* monoclinic CaOBr2 in No. 8: DFT (r2SCAN) E_above_hull 34 meV per atom, atomization energy per atom 3.60 eV/atom, density ρ 3.75 g/cm3
* orthorhombic Ni2GeSi in No. 31, (010) surface, terminated by Ge over 2 Ni: DFT (r2SCAN) surface relaxation Δz of the outer Ge atoms (relative to the slab center, outward positive) -0.05 Å
* orthorhombic Dy2ZnS4 in No. 62, substitutional Mg on the Dy site, Wyckoff 4a (0, 0, 0), at the chemical potential limit that most favors the defect: r2SCAN with HSE06 band edges E_f(q = +3, EF = E_VBM) 0.45 eV, E_f(q = +2, EF = E_VBM) 1.06 eV, E_f(q = +1, EF = E_VBM) 1.63 eV, E_f(q = 0, EF = E_VBM) 1.34 eV, E_f(q = -1, EF = E_VBM) 1.77 eV
* Ni2Te in P63/mmc: DFT (r2SCAN) formation energy per atom 0.09 eV/atom
* Na3NpBr6 in P21/c: r2SCAN+U minimum sodium–bromine bond distance d_min 2.87 Å, minimum neptunium–bromine bond distance d_min 2.88 Å
* cubic ScPd3 (100) on a tetragonal LaCuOSe (102) substrate: r2SCAN+rVV10 shortest nearest-neighbour distance across the interface 2.01 Å, interfacial dipole 0.94 eV
* triclinic C6H7K2NO9S in No. 2: r2SCAN+rVV10 m*_DOS (electrons) 10 mₑ, Nc at 300 K 8e+20 cm^-3, spacing of the two lowest CBs 0.06 eV, hole DOS effective mass 16 mₑ, Nv at 300 K 1.6e+21 cm^-3, E(VB) − E(VB−1) 0.12 eV
* Sc4TiN5 in I4/mmm: r2SCAN+DMFT at 600 K magnetic-ion contribution to the states at the poorer edge of the DMFT gap (0 if there is no gap or a wide band sets it) 0.00 %
* tetragonal Li2V3O5 in No. 76: r2SCAN+U volume per atom 9.1 Å3/atom
* monoclinic AuSn4Se2S in No. 10: r2SCAN+rVV10 occupied Se 4p band center relative to the Fermi level -3.72 eV, electron occupation of the 3p subshell per sulfur atom 4.6, occupied S 3p band center relative to the Fermi level -4.11 eV
* monoclinic strontium dioxide in No. 15, substitutional Cl on the O site: r2SCAN with HSE06 band edges unpaired electron count at charge +1 0.00, unpaired electron count at charge 0 1, unpaired electron count at charge -1 0.00
* monoclinic LiBaAlP2 in No. 12: DFT (r2SCAN) absolute value of eQV_zz/h at the barium nucleus 39.6 MHz, highest Ba NQR frequency 21.7 MHz, principal EFG component Vzz at the Al site -0.79 ×10²¹ V/m², ηQ(Al) 0.07, absolute value of eQV_zz/h at the aluminum nucleus 2.81 MHz, highest Al NQR frequency 0.841 MHz
* monoclinic Y3BiS6 in No. 11: DFT (r2SCAN) density ρ 4.62 g/cm3
* tetragonal Hf2Mn in No. 139, in the Ta2Mn lattice: DFT (r2SCAN) density of electronic states g(E) within roughly 0.2 eV on either side of the Fermi level 0.999 states/eV per atom, average band velocity magnitude at EF 3.336 10⁵ m/s
* triclinic C14H13IN2PdS in No. 2: hybrid DFT (HSE06) computed minimum direct energy gap 2.30 eV, computed band gap including spin-orbit coupling 2.19 eV, computed min. direct gap (incl. SOC) 2.19 eV
* rhombohedral ScPd4Ga2Al in No. 166, (10-10) surface, slab thickness = 3.8 Å: PET-OMat-S (machine-learned potential) surface energy γ 1.23 J/m2